Calculated properties

HSE06 with spin–orbit coupling gives n-type carriers in Ag2Ga2SeS3 (No. 5) a Seebeck coefficient (1e+18 cm⁻³ doping, 900 K) of -418 uV/K, a Seebeck coefficient (1e+19 cm⁻³ doping, 900 K) of -227 uV/K and a Seebeck coefficient (1e+20 cm⁻³ doping, 900 K) of -82 uV/K.
r²SCAN with spin–orbit coupling gives n-type carriers in SrZrTeO6 (No. 163) a Seebeck coefficient (1e+18 cm⁻³ doping, 900 K) of -671 uV/K, a Seebeck coefficient (1e+19 cm⁻³ doping, 900 K) of -473 uV/K, a Seebeck coefficient (1e+20 cm⁻³ doping, 900 K) of -278 uV/K and a Seebeck coefficient (1e+21 cm⁻³ doping, 900 K) of -98 uV/K.
r²SCAN with spin–orbit coupling gives valence-band holes in TlAlF4 (No. 140) a Seebeck coefficient (1e+18 cm⁻³ doping, 900 K) of 788 uV/K, a Seebeck coefficient (1e+19 cm⁻³ doping, 900 K) of 589 uV/K, a Seebeck coefficient (1e+20 cm⁻³ doping, 900 K) of 391 uV/K and a Seebeck coefficient (1e+21 cm⁻³ doping, 900 K) of 195 uV/K.
HSE06 with spin–orbit coupling predicts that electrons in Zr3Pd4Bi2Sb2 (I-42m) has a Seebeck coefficient (1e+18 cm⁻³ doping, 900 K) of -292 uV/K, a Seebeck coefficient (1e+19 cm⁻³ doping, 900 K) of -475 uV/K, a Seebeck coefficient (1e+20 cm⁻³ doping, 900 K) of -301 uV/K and a Seebeck coefficient (1e+21 cm⁻³ doping, 900 K) of -132 uV/K.
HSE06 with spin–orbit coupling gives n-type carriers in CaBi2SnO6 (No. 146) a Seebeck coefficient (1e+18 cm⁻³ doping, 900 K) of -729 uV/K, a Seebeck coefficient (1e+19 cm⁻³ doping, 900 K) of -531 uV/K, a Seebeck coefficient (1e+20 cm⁻³ doping, 900 K) of -333 uV/K and a Seebeck coefficient (1e+21 cm⁻³ doping, 900 K) of -143 uV/K.
r²SCAN with spin–orbit coupling predicts that valence-band holes in C11H16N2O6Zn (No. 1) (remark: The holes are so heavy that they may hop rather than move in bands, which the calculation assumes) has a Seebeck coefficient (1e+18 cm⁻³ doping, 900 K) of 782 uV/K, a Seebeck coefficient (1e+19 cm⁻³ doping, 900 K) of 583 uV/K, a Seebeck coefficient (1e+20 cm⁻³ doping, 900 K) of 385 uV/K and a Seebeck coefficient (1e+21 cm⁻³ doping, 900 K) of 185 uV/K.
r²SCAN with spin–orbit coupling gives electrons in SrAl2Ge2 (P-3m1) (remark: The undoped crystal's own electrons and holes change the coefficient by 10 μV/K or more up to 10²⁰ per cm³ at 300 K, up to 10²⁰ at 600 K and up to 10²⁰ at 900 K, and the second set's often at heavier doping and lower temperature too. Those values hang on the overlap, and on giving electrons and holes the same relaxation time. r2SCAN can close a real gap. HSE06 gives these bands no gap) a Seebeck coefficient (1e+18 cm⁻³ doping, 900 K) of -78 uV/K, a Seebeck coefficient (1e+19 cm⁻³ doping, 900 K) of -81 uV/K, a Seebeck coefficient (1e+20 cm⁻³ doping, 900 K) of -102 uV/K and a Seebeck coefficient (1e+21 cm⁻³ doping, 900 K) of -84 uV/K.
HSE06 with spin–orbit coupling gives n-type carriers in As2O5 (No. 19) a Seebeck coefficient (1e+18 cm⁻³ doping, 900 K) of -520 uV/K, a Seebeck coefficient (1e+19 cm⁻³ doping, 900 K) of -323 uV/K and a Seebeck coefficient (1e+20 cm⁻³ doping, 900 K) of -144 uV/K.
r²SCAN with spin–orbit coupling gives electrons in SnGeS2 (Pmc21) (remark: The undoped crystal's own electrons and holes change the coefficient by 10 μV/K or more up to 10¹⁸ per cm³ at 900 K, and the second set's often at heavier doping and lower temperature too. Those values hang on the gap, and on giving electrons and holes the same relaxation time. r2SCAN usually makes a gap too narrow. HSE06 gives these bands a gap of 1.28 eV) a Seebeck coefficient (1e+18 cm⁻³ doping, 900 K) of -628 uV/K, a Seebeck coefficient (1e+19 cm⁻³ doping, 900 K) of -447 uV/K, a Seebeck coefficient (1e+20 cm⁻³ doping, 900 K) of -258 uV/K and a Seebeck coefficient (1e+21 cm⁻³ doping, 900 K) of -116 uV/K.
HSE06 with spin–orbit coupling predicts that valence-band holes in stillwellite-type BaBAsO5 has a Seebeck coefficient (1e+18 cm⁻³ doping, 900 K) of 738 uV/K, a Seebeck coefficient (1e+19 cm⁻³ doping, 900 K) of 540 uV/K, a Seebeck coefficient (1e+20 cm⁻³ doping, 900 K) of 340 uV/K and a Seebeck coefficient (1e+21 cm⁻³ doping, 900 K) of 130 uV/K.
r²SCAN with spin–orbit coupling predicts that electrons in Y2GeTaN5 (Cmc21) (remark: The undoped crystal's own electrons and holes change the coefficient by 10 μV/K or more up to 10¹⁹ per cm³ at 900 K, and the second set's often at heavier doping and lower temperature too. Those values hang on the gap, and on giving electrons and holes the same relaxation time. r2SCAN usually makes a gap too narrow. HSE06 gives these bands a gap of 1.14 eV) has a Seebeck coefficient (1e+18 cm⁻³ doping, 900 K) of -288 uV/K, a Seebeck coefficient (1e+19 cm⁻³ doping, 900 K) of -352 uV/K and a Seebeck coefficient (1e+20 cm⁻³ doping, 900 K) of -184 uV/K.
r²SCAN with spin–orbit coupling predicts that valence-band holes in Ag3SF (No. 146) (remark: The undoped crystal's own electrons and holes change the coefficient by 10 μV/K or more up to 10¹⁸ per cm³ at 600 K and up to 10¹⁹ at 900 K, and the second set's often at heavier doping and lower temperature too. Those values, of which some even have their sign reversed, hang on the gap, and on giving electrons and holes the same relaxation time. r2SCAN usually makes a gap too narrow. HSE06 gives these bands a gap of 1.43 eV) has a Seebeck coefficient (1e+18 cm⁻³ doping, 900 K) of -146 uV/K, a Seebeck coefficient (1e+19 cm⁻³ doping, 900 K) of 414 uV/K, a Seebeck coefficient (1e+20 cm⁻³ doping, 900 K) of 381 uV/K and a Seebeck coefficient (1e+21 cm⁻³ doping, 900 K) of 192 uV/K.
r²SCAN with spin–orbit coupling predicts that n-type carriers in SrUO4 (No. 166) (remark: The electrons are so heavy that they may hop rather than move in bands, which the calculation assumes) has a Seebeck coefficient (1e+18 cm⁻³ doping, 900 K) of -874 uV/K, a Seebeck coefficient (1e+19 cm⁻³ doping, 900 K) of -675 uV/K, a Seebeck coefficient (1e+20 cm⁻³ doping, 900 K) of -476 uV/K and a Seebeck coefficient (1e+21 cm⁻³ doping, 900 K) of -276 uV/K.
HSE06 with spin–orbit coupling gives valence-band holes in AgAuAl2O4 (No. 187) a Seebeck coefficient (1e+18 cm⁻³ doping, 900 K) of 742 uV/K, a Seebeck coefficient (1e+19 cm⁻³ doping, 900 K) of 547 uV/K, a Seebeck coefficient (1e+20 cm⁻³ doping, 900 K) of 349 uV/K and a Seebeck coefficient (1e+21 cm⁻³ doping, 900 K) of 161 uV/K.
r²SCAN with spin–orbit coupling predicts that electrons in CaBi2Se4 (R-3m) (remark: The undoped crystal's own electrons and holes change the coefficient by 10 μV/K or more up to 10¹⁸ per cm³ at 600 K and up to 10¹⁹ at 900 K, and the second set's often at heavier doping and lower temperature too. Those values hang on the gap, and on giving electrons and holes the same relaxation time. r2SCAN usually makes a gap too narrow. HSE06 gives these bands a gap of 0.58 eV) has a Seebeck coefficient (1e+18 cm⁻³ doping, 900 K) of -175 uV/K, a Seebeck coefficient (1e+19 cm⁻³ doping, 900 K) of -255 uV/K and a Seebeck coefficient (1e+20 cm⁻³ doping, 900 K) of -133 uV/K.
HSE06 with spin–orbit coupling predicts that n-type carriers in beta-ZrMo2O8 has a Seebeck coefficient (1e+18 cm⁻³ doping, 900 K) of -749 uV/K, a Seebeck coefficient (1e+19 cm⁻³ doping, 900 K) of -551 uV/K, a Seebeck coefficient (1e+20 cm⁻³ doping, 900 K) of -355 uV/K and a Seebeck coefficient (1e+21 cm⁻³ doping, 900 K) of -173 uV/K.
r²SCAN with spin–orbit coupling predicts that valence-band holes in willemite (Zn2SiO4) (remark: The holes are so heavy that they may hop rather than move in bands, which the calculation assumes) has a Seebeck coefficient (1e+18 cm⁻³ doping, 900 K) of 829 uV/K, a Seebeck coefficient (1e+19 cm⁻³ doping, 900 K) of 631 uV/K, a Seebeck coefficient (1e+20 cm⁻³ doping, 900 K) of 433 uV/K and a Seebeck coefficient (1e+21 cm⁻³ doping, 900 K) of 238 uV/K.
HSE06 with spin–orbit coupling gives valence-band holes in CaAg2GeSe4 (No. 23) a Seebeck coefficient (1e+18 cm⁻³ doping, 900 K) of 301 uV/K, a Seebeck coefficient (1e+19 cm⁻³ doping, 900 K) of 317 uV/K and a Seebeck coefficient (1e+20 cm⁻³ doping, 900 K) of 143 uV/K.
r²SCAN with spin–orbit coupling predicts that valence-band holes in ordered ZnSe0.875S0.125 (No. 216) has a Seebeck coefficient (1e+18 cm⁻³ doping, 900 K) of 674 uV/K, a Seebeck coefficient (1e+19 cm⁻³ doping, 900 K) of 476 uV/K, a Seebeck coefficient (1e+20 cm⁻³ doping, 900 K) of 284 uV/K and a Seebeck coefficient (1e+21 cm⁻³ doping, 900 K) of 124 uV/K.
HSE06 with spin–orbit coupling predicts that electrons in InGa7N8 (Cm) has a Seebeck coefficient (1e+18 cm⁻³ doping, 900 K) of -425 uV/K, a Seebeck coefficient (1e+19 cm⁻³ doping, 900 K) of -233 uV/K and a Seebeck coefficient (1e+20 cm⁻³ doping, 900 K) of -84 uV/K.
r²SCAN with spin–orbit coupling gives n-type carriers in antiperovskite Sc3InC (remark: The undoped crystal's own electrons and holes change the coefficient by 10 μV/K or more up to 10²⁰ per cm³ at 300 K, up to 10²⁰ at 600 K and up to 10²¹ at 900 K, and the second set's often at heavier doping and lower temperature too. Those values hang on the overlap, and on giving electrons and holes the same relaxation time. r2SCAN can close a real gap. HSE06 gives these bands no gap) a Seebeck coefficient (1e+18 cm⁻³ doping, 900 K) of -11 uV/K, a Seebeck coefficient (1e+19 cm⁻³ doping, 900 K) of -13 uV/K, a Seebeck coefficient (1e+20 cm⁻³ doping, 900 K) of -30 uV/K and a Seebeck coefficient (1e+21 cm⁻³ doping, 900 K) of -94 uV/K.
r²SCAN with spin–orbit coupling predicts that n-type carriers in NZP-type BaTi4(PO4)6 (remark: The electrons are so heavy that they may hop rather than move in bands, which the calculation assumes) has a Seebeck coefficient (1e+18 cm⁻³ doping, 900 K) of -876 uV/K, a Seebeck coefficient (1e+19 cm⁻³ doping, 900 K) of -678 uV/K, a Seebeck coefficient (1e+20 cm⁻³ doping, 900 K) of -480 uV/K and a Seebeck coefficient (1e+21 cm⁻³ doping, 900 K) of -282 uV/K.
HSE06 with spin–orbit coupling gives valence-band holes in AgVOF4 (No. 14) (remark: The holes are so heavy that they may hop rather than move in bands, which the calculation assumes) a Seebeck coefficient (1e+18 cm⁻³ doping, 900 K) of 816 uV/K, a Seebeck coefficient (1e+19 cm⁻³ doping, 900 K) of 618 uV/K, a Seebeck coefficient (1e+20 cm⁻³ doping, 900 K) of 419 uV/K and a Seebeck coefficient (1e+21 cm⁻³ doping, 900 K) of 220 uV/K.
HSE06 with spin–orbit coupling gives n-type carriers in ScF3 (No. 221) a Seebeck coefficient (1e+18 cm⁻³ doping, 900 K) of -846 uV/K, a Seebeck coefficient (1e+19 cm⁻³ doping, 900 K) of -648 uV/K, a Seebeck coefficient (1e+20 cm⁻³ doping, 900 K) of -449 uV/K and a Seebeck coefficient (1e+21 cm⁻³ doping, 900 K) of -252 uV/K.